HfSc$_{2}$Y$_{2}$N$_{5}$ (R$\bar{3}$m) was studied in PBEsol, where its volume per atom equals 12.4 Å3/atom.
UThRb$_{2}$S$_{6}$ (P2$_{1}$/c) was studied in r2SCAN+rVV10, where its energy above the convex hull equals 70 meV per atom, its E$_{coh}$ equals 4.94 eV/atom, its ρ$_{calc}$ equals 4.78 g/cm3 and its E$_{form}$ (SOC) equals -1.708 eV/atom.
PdMgSn (F-43m) was studied in PET-OMAD-S (machine-learned potential), where its incompressibility equals 81 GPa.
L21 SnPd$_{2}$Tb was studied in r2SCAN, where its dip position in the reflection spectrum equals 450 nm and its R at the reflectance dip equals 24 %.
Sn$_{2}$TiO$_{6}$ (P4$_{2}$/mnm) (for T = 600 K) was studied in r2SCAN, where its median phonon MFP for thermal transport equals 26 nm, its median speed of heat-carrying phonons equals 3.7 km/s and its median τ$_{ph}$ (heat carriers) equals 5.8 ps.
Within r2SCAN+U with the gap of HSE06, with independent particles, triclinic copper tungstate (P$\bar{1}$) is found to have an Im(ñ) of the film at 193 nm of 1.50 and a 193 nm refractive index (RI) of the film of 2.50.
AuK$_{2}$SbBr$_{6}$ (P1) was studied in r2SCAN+rVV10, where its electron occupation of the 3p subshell per potassium atom equals 6.0, its centre of gravity of the occupied K 3p states with respect to the top of the valence band equals -12.95 eV, its electron occupation of the 5d subshell per gold atom equals 9.7, its centre of gravity of the occupied Au 5d states with respect to the top of the valence band equals -2.31 eV, its electron occupation of the 5s subshell per antimony atom equals 1.9 and its centre of gravity of the occupied Sb 5s states with respect to the top of the valence band equals -7.71 eV.
ZrGa$_{3}$O$_{6}$ (P2$_{1}$/c) was studied in r2SCAN, where its volume per atom equals 11.4 Å3/atom.
Sn$_{2}$InLa$_{5}$ (I4/mcm) was studied in r2SCAN, where its electric field gradient V$_{zz}$ at In equals 14.3 ×10²¹ V/m², its EFG asymmetry parameter η at the In site equals 0.00, its magnitude of C$_{Q}$(In) equals 267 MHz and its position of the highest-frequency peak in the indium NQR spectrum equals 44.4 MHz.
Within r2SCAN with HSE06 band edges, K at the Ba position (KBa) in baryte (barium sulfate) (remark: further charges may be stable) is found to have a zero-phonon line for electron capture in charge state 0 of 6.58 eV, a structural relaxation energy after a defect of charge 0 captures an electron of 1.39 eV, a mean phonon energy E$_{ph}$ for capture of an electron by the 0 charge state of 75 meV, a configuration-coordinate crossing-point barrier for electron capture by the 0 charge state of 4.87 eV, a PL peak position for radiative electron capture by the 0 charge state of 5.20 eV and a free-to-bound emission linewidth at room temperature (electron capture in charge state 0) of 0.80 eV.
Ni$_{5}$P$_{4}$O$_{16}$ (P$\bar{1}$) was studied in r2SCAN+U, where its average Bader charge of Ni equals 1.47 e, its average Bader charge of P equals 3.88 e and its average Bader charge of O equals -1.43 e.
Within r2SCAN+rVV10, Ca2TeSe (P4/mmm) is found to have a m*$_{DOS}$ (electrons) of 0.59 m_e, a CB effective density of states at room temperature of 1.1e+19 cm^-3, a splitting between the lowest and second-lowest conduction bands of 0.00 eV, a hole effective mass m$_{p}$* of 0.63 m_e, a valence band DOS mass of 1.0 m_e and an effective density of states in the valence band at room temperature of 2.5e+19 cm^-3.